DFT results

monoclinic ordered GaAs0.25Sb0.75 [Cm, No. 8] was studied in PBEsol, where its unit-cell volume equals 434.0 Å³ and its number of atoms in the cell equals 16.
tetragonal Zn5Ti3 [P4/mmm, No. 123] was studied in PBEsol, where its unit cell volume equals 116.3 Å³ and its number of formula units Z equals 1.
Within PBE, tetragonal PbCaB4C4 [I422, No. 97] is found to have a unit-cell volume of 234.2 Å³ and a number of atoms in the cell of 20.
Within r²SCAN0, trigonal ZnPb5Se2Te4 [P3m1, No. 156] is found to have a conventional cell volume (Z = 1) of 480.0 Å³.
Within r2SCAN, tetragonal TaSmLiKO5 [P4/nmm, No. 129] is found to have a cell volume V (18 atoms) of 244.8 Å³.
orthorhombic PbGe2 [Imm2, No. 44] was studied in PBEsol, where its conventional cell volume (12 atoms) equals 341.3 Å³.
Within PBE+U, tetragonal NiK2RbF6 [I4/m, No. 87] is found to have a conventional cell volume of 354.0 Å³ and a number of atoms in the cell of 20.
V5Ge3N [P63/mcm] was studied in r2SCAN, where its unit cell volume equals 229.5 Å³ and its number of atoms in the cell equals 18.
Within LDA, hexagonal AlAuNb [P-6m2, No. 187] is found to have a unit cell volume (3 atoms) of 48.78 Å³.
Within r2SCAN, orthorhombic Bi2ZnBa2 [Cmc2_1, No. 36] is found to have a unit cell volume (Z = 4) of 770.6 Å³ and a volume per atom of 38.53 Å³.
Within r2SCAN, cubic InV3 [Pm-3n, No. 223] is found to have a unit cell volume of 128.2 Å³, a number of atoms in the cell of 8 and a volume per atom of 16.03 Å³.
monoclinic SrN3Cl [P2_1/m, No. 11] was studied in SevenNet-0 (machine-learned potential), where its unit-cell volume (Z = 2) equals 179.7 Å³.
L12 Pt3Ni was studied in r2SCAN (remark: doubtful), where its cell volume (Z = 1) equals 57.30 Å³.
hexagonal SnSTe [P6_3mc, No. 186] was studied in optB88-vdW, where its conventional cell volume (Z = 2) equals 174.3 Å³.
Within r2SCAN, rhombohedral Mo3W4 [R-3m, No. 166] is found to have a volume of the conventional unit cell (hexagonal axes) of 331.7 Å³, a number of formula units Z of 3 and a volume per atom of 15.79 Å³.
trigonal ZnCdTe2 [P3m1, No. 156] was studied in bond-order (force field), where its unit-cell volume equals 122.8 Å³ and its number of formula units Z equals 1.
Na2BaNb2O7 [I4/mmm] was studied in r2SCAN, where its unit cell volume (Z = 2) equals 320.9 Å³.
orthorhombic AlHf3N [Cmcm, No. 63] was studied in r2SCAN, where its cell volume V equals 332.4 Å³ and its number of formula units Z equals 4.
Within r²SCAN+rVV10, rhombohedral DyTlTe2 [R-3m, No. 166] is found to have a volume of the conventional unit cell (hexagonal axes) of 406.7 Å³ and a number of atoms in the cell of 12.
Within r2SCAN, tetragonal Zn3CaO4 [P-4m2, No. 115] is found to have a unit cell volume (Z = 1) of 104.9 Å³.
trigonal TaTi2 [P-3m1, No. 164] was studied in PBE, where its cell volume (3 atoms) equals 52.56 Å³.
Within PBEsol, rhombohedral MgSiN2 [R-3m, No. 166] is found to have a unit cell volume (hexagonal axes, 12 atoms) of 155.6 Å³ and a volume per atom of 12.97 Å³.
Within LDA, trigonal Mn6N [P-31m, No. 162] is found to have a cell volume V of 66.55 Å³ and a number of atoms in the cell of 7.
tetragonal SnBa4As4 [P4_2/nmc, No. 137] was studied in r²SCAN+rVV10, where its unit cell volume equals 629.6 Å³ and its number of formula units Z equals 2.
Within vdW-DF2, ordered Hf0.5Zr0.5O2 [Pc, No. 7] is found to have a cell volume of 150.1 Å³, a number of atoms in the cell of 12 and a volume per atom of 12.51 Å³.
tetragonal CuSr2O2I2 [I4/mmm, No. 139] was studied in r²SCAN+rVV10, where its unit cell volume (14 atoms) equals 320.5 Å³.
Within PET-OMat-S (machine-learned potential), SiSn [P63mc] is found to have a unit-cell volume of 112.0 Å³ and a number of formula units Z of 2.
Hf5MoN6 [C2/m] was studied in PBEsol, where its cell volume V (Z = 2) equals 267.8 Å³.
Within HSE06, monoclinic K2CN2 [C2/m, No. 12] is found to have a volume of the conventional unit cell (Z = 2) of 182.8 Å³.
Within r2SCAN, La3GaOS5 [Pnma] is found to have a unit cell volume of 880.4 Å³ and a number of formula units Z of 4.
Within r²SCAN+D4, triclinic C18H10Te4 [P-1, No. 2] is found to have a volume of the unit cell (Z = 1) of 420.4 Å³.
Within PBEsol+D3(BJ), tetragonal In4PN2Sb [P-4m2, No. 115] is found to have a unit cell volume of 169.8 Å³ and a number of atoms in the cell of 8.